r²SCAN predicts that La2GaSi (Amm2) has a main component Vzz of the EFG tensor at Ga of 4.35 ×10²¹ V/m², a (Vxx − Vyy)/Vzz at the Ga site of 0.98, an absolute value of eQV_zz/h at the gallium nucleus of 18.0 MHz, a highest ν_NQR(Ga) of 10.3 MHz, a main component Vzz of the EFG tensor at Si of -2.14 ×10²¹ V/m² and a (Vxx − Vyy)/Vzz at the Si site of 0.80.
HSE06 gives BaZnMnO4 (Fmm2) a computed E_gap of 1.92 eV.
vdW-DF3-opt2 gives rock-salt CoO (Fm-3m) a Co spin moment of 2.30 μB. Experiment gives it an ordered moment of 3.8 μB (rock salt, for Co).
HSE06 with spin–orbit coupling predicts that mobile holes (h⁺) in YCu3S3 (P-31m) has a S (300 K, doping 1e+18 cm⁻³) of 497 μV K⁻¹, a S (300 K, doping 1e+19 cm⁻³) of 301 μV K⁻¹, a S (300 K, doping 1e+20 cm⁻³) of 130 μV K⁻¹ and a S (300 K, doping 1e+21 cm⁻³) of 63 μV K⁻¹.
r²SCAN predicts that BaPdZnGe2 (I-4m2) has an average interband contribution to Im(ε) in the 800–2500 nm range of 17.
r²SCAN gives Fe3NiPt12 (P4/mmm) a Fe 3d contribution to N(EF) in states per eV per Fe atom of 0.42, a Ni 3d contribution to N(EF) in states per eV per Ni atom of 1.18 and a Pt 5d contribution to N(EF) in states per eV per Pt atom of 0.61.
PET-MAD-S 1.6 (machine-learned potential) predicts that the Nb6Cu7 (10-11) surface (R-3m) (slab thickness = 4.2 Å) has a surface energy of 2.29 J m⁻².
r2SCAN+rVV10 gives NaAgHfCl6 (P-31c) an energy above the hull (EAH) of 11 meV/atom, a cohesive energy of 3.94 eV/atom, a volumetric mass density of 3.85 g/cm^3 and a formation energy with SOC of -1.843 eV/atom.
HSE06 predicts that a substitutional Yb impurity at the Zr site (YbZr) in amorphous ZrO2 (site-averaged) (remark: this method missed its lab check; a learned potential made the glass) has a vertical level position in the gap measured from EV, charge change 0 to -1 of 2.50 eV, a vertical trap depth below the conduction band edge for q = 0 → -1 of 2.69 eV, a vertical level position in the gap measured from EV, charge change -2 to -1 of 3.73 eV and a vertical trap depth below the conduction band edge for q = -2 → -1 of 1.48 eV.
r²SCAN gives BaCuScSeS2 (Cmcm) an absolute value of eQV_zz/h at the copper nucleus of 8.57 MHz, a highest ν_NQR(Cu) of 4.94 MHz, a main component Vzz of the EFG tensor at Sc of 0.98 ×10²¹ V/m², a (Vxx − Vyy)/Vzz at the Sc site of 0.19, an absolute value of eQV_zz/h at the scandium nucleus of 5.19 MHz and a highest ν_NQR(Sc) of 1.11 MHz.
r2SCAN+rVV10 predicts that rhombohedral NaHoS2(10-14) deposited on cubic ZnAl2O4(100) has a minimum interfacial distance of 2.10 Å and an interface dipole of -2.10 eV.
r2SCAN+rVV10 predicts that Cs2HgPtCl6 (I4/mmm) has an average QTAIM charge of Cs of 0.89 e, an average QTAIM charge of Hg of 0.83 e, an average QTAIM charge of Pt of 0.66 e and an average QTAIM charge of Cl of -0.54 e.
r2SCAN+rVV10 predicts that CsNaS (P4/nmm) has a rigidity modulus of 12.5 GPa, an elastic modulus of 32.1 GPa, a Poisson coefficient of 0.28, a volumetric mass density of 3.52 g/cm^3, a bulk modulus (K) of 24.8 GPa and an elastic anisotropy (universal index) of 0.47.
r2SCAN+rVV10 gives K3TaTeSe3 (R3m) an absolute value of eQV_zz/h at the tantalum nucleus of 250 MHz, a highest ν_NQR(Ta) of 53.5 MHz, a main component Vzz of the EFG tensor at Te of 11.2 ×10²¹ V/m², a (Vxx − Vyy)/Vzz at the Te site of 0.00, a main component Vzz of the EFG tensor at Se of 3.34 ×10²¹ V/m² and a (Vxx − Vyy)/Vzz at the Se site of 0.18.
rev-vdW-DF2 gives LuAlH6 (R-3m) (at 8 GPa) (remark: doubtful) an electron effective mass m* of 0.31 mₑ.
PBEsol+DMFT predicts that CoCrSb (Pnma) has a largest long-lived d-shell local moment in the paramagnetic state of 2.499 μB and a largest instantaneous d-shell moment m_inst of 3.088 μB.
r²SCAN predicts that InGeO2 (R-3m) has a volumetric mass density of 6.26 g/cm^3, a decomposition energy ΔEd (compound minus competing phases) of 277 meV/atom, a cohesive energy of 4.21 eV/atom and a Fermi-level density of states of 0.12 per eV per atom.
PBEsol predicts that KPbSeI (R3m) has an electron effective mass m* of 0.47 mₑ.
HSE06 gives Rb2HfCl2I4 (C2/m) ([100] axis strained uniaxially by -1%) (remark: without LO-TO splitting) a highest Γ-point phonon frequency of 288 cm^-1.
HSE06, on the structure from r2SCAN, of the electrons alone, at long wavelengths predicts that CsZnF3 (P63/mmc) has a HSE06 birefringence of 0.001 and a refractive index from the HSE06 hybrid functional of 1.566.
r²SCAN gives MgCoSb (P4/nmm) a main component Vzz of the EFG tensor at Mg of -0.47 ×10²¹ V/m², a (Vxx − Vyy)/Vzz at the Mg site of 0.00, an absolute value of eQV_zz/h at the magnesium nucleus of 2.25 MHz, a highest ν_NQR(Mg) of 0.676 MHz, a main component Vzz of the EFG tensor at Co of -2.46 ×10²¹ V/m² and a (Vxx − Vyy)/Vzz at the Co site of 0.00.
r2SCAN+rVV10 gives Na2AgP (Cmcm) an enthalpy of formation of -0.41 eV/atom.
r²SCAN predicts that MgCrPd6 (P4/mmm) has an average QTAIM charge of Mg of 1.61 e, an average QTAIM charge of Cr of 1.04 e and an average QTAIM charge of Pd of -0.44 e.
r²SCAN gives V3Si2 (P4/mbm) a reflectivity for light of wavelength 450 nm of 49 %, a reflectivity for light of wavelength 550 nm of 52 %, a reflectivity for light of wavelength 633 nm of 54 % and a reflectivity for light of wavelength 650 nm of 55 %.
r2SCAN with HSE06 band edges predicts that Ba vacancy in BaGeTeO6 (P312) (in the growth that favours it most) has a formation energy E_f of the defect with charge +4 for a Fermi level at the top of the valence band of 0.20 eV, a formation energy E_f of the defect with charge +3 for a Fermi level at the top of the valence band of 0.87 eV, a formation energy E_f of the defect with charge +1 for a Fermi level at the top of the valence band of 4.46 eV, a formation energy E_f of the defect with charge -1 for a Fermi level at the top of the valence band of 6.42 eV and a formation energy E_f of the defect with charge -2 for a Fermi level at the top of the valence band of 8.36 eV.
r²SCAN gives Mo2Fe5AlB2 (P4/mbm) a Mo 4d contribution to N(EF) in states per eV per Mo atom of 0.62, a Fe 3d contribution to N(EF) in states per eV per Fe atom of 0.48, an Al 3p contribution to N(EF) in states per eV per Al atom of 0.047 and a B 2p contribution to N(EF) in states per eV per B atom of 0.045.
r2SCAN+U shifted to the HSE06 gap predicts that InVBr2F (P4/mmm) has a refractive index for 589 nm light polarised normal to the c axis of 2.39 and a refractive index n in the crystallographic c direction at λ = 589 nm of 2.44.
AM05 predicts that ordered Zr4CuAs0.5P0.5 (P4/m) has an electronic density of states near the Fermi level (within about 0.4 eV) of 0.922 states/eV per atom.
PBE0 predicts that Ge on Y's site next to interstitial O in cubic Y2O3 (Ia-3) (remark: the host may rearrange around Ge_Y–O_i(+3)) has a pair binding energy (Ge_Y⁺ + O_i²⁺ -> (Ge_Y–O_i)³⁺, positive if bound) of 0.53 eV.
GAM gives the MgGa2GeO6 (110) surface (C2/c) (slab thickness = 12.9 Å) an E_vac − E_VBM of 7.24 eV.
r2SCAN+U predicts that RbNiVO4 (R-3) has a magnetization M of 0.00 Bohr magnetons per atom.
r2SCAN+rVV10 gives C11H16ClNO2 (P-1) an energy above the hull (EAH) of 136 meV/atom, a cohesive energy of 4.61 eV/atom and a volumetric mass density of 1.39 g/cm^3.